* monoclinic zirconium(IV) oxide, Ti at an interstitial site: r²SCAN with HSE06 band edges transition level above valence band (+1/0) 4.45 eV, transition level below conduction band (+1/0) 0.76 eV, transition level above valence band (0/-1) 4.63 eV, transition level below conduction band (0/-1) 0.58 eV, transition level above valence band (-1/-2) 4.96 eV, transition level below conduction band (-1/-2) 0.24 eV
* corundum-type Mg₄Ta₂O₉, antisite Ta on the Mg sublattice, Wyckoff 4d, x = 1/3, y = 2/3, z = 0.31: DD-RSH-CAM transition level above valence band (0/-1) 6.27 eV, transition level below conduction band (0/-1) 1.59 eV, transition level above valence band (-1/-2) 6.98 eV, transition level below conduction band (-1/-2) 0.89 eV, transition level above valence band (-2/-3) 7.29 eV, transition level below conduction band (-2/-3) 0.58 eV
* double perovskite Ca₂ScSbO₆, substitutional F on the O site, crystallographic site 4e, x/a = 0.16, y/b = 0.03, z/c = 0.26: hybrid DFT (HSE06) transition level above valence band (+1/-1) 4.36 eV, transition level below conduction band (+1/-1) 1.42 eV
* Ag2Ga2Se3S in C2, F on S's site: r²SCAN with HSE06 band edges transition level above valence band (+1/-1) 1.25 eV, transition level below conduction band (+1/-1) 0.40 eV
* δ-tungstia, substitutional N on the O site, Wyckoff position 2i (0.22, 0.03, 1.01): hybrid DFT (HSE06) transition level above valence band (+1/-1) 1.60 eV, transition level below conduction band (+1/-1) 1.37 eV
* MgInAlTe4 in I-4, In on Mg's site: DD-RSH-CAM transition level above valence band (+1/0) 2.07 eV, transition level below conduction band (+1/0) 0.44 eV, transition level above valence band (0/-1) 2.08 eV, transition level below conduction band (0/-1) 0.43 eV
* KCdSb in P4/nmm, K vacancy: r²SCAN+rVV10 with HSE06 band edges transition level above valence band (0/-1) 0.03 eV, transition level below conduction band (0/-1) 0.34 eV
* ZnInPS in R3m, #160, antisite In on the Zn sublattice: hybrid DFT (HSE06) (remark: further charges may be stable) transition level above valence band (+1/-1) 1.67 eV, transition level below conduction band (+1/-1) 0.02 eV
* Sc2Se3 in C2/m, N on Se's site, site 4i at 0.26 0 0.75: r²SCAN with HSE06 band edges transition level above valence band (0/-1) 0.01 eV, transition level below conduction band (0/-1) 1.39 eV
* Ag₂CdSiSe₃S in Cm, #8, Se vacancy, 2a position with (x, y, z) = (0.67, 0, 0.24): hybrid DFT (HSE06) transition level above valence band (+2/0) 0.39 eV, transition level below conduction band (+2/0) 1.12 eV, transition level above valence band (0/-1) 1.24 eV, transition level below conduction band (0/-1) 0.27 eV
* LaCuHf₂N₄ in Cmcm, #63, Hf vacancy: hybrid DFT (HSE06) transition level above valence band (-3/-4) 0.86 eV, transition level below conduction band (-3/-4) 0.15 eV
* 4H-SiC in P63mc, B on Si's site next to interstitial O: DFT (r2SCAN) (remark: B_Si–O_i can rearrange into a lower defect) transition level above valence band (0/-1) 0.75 eV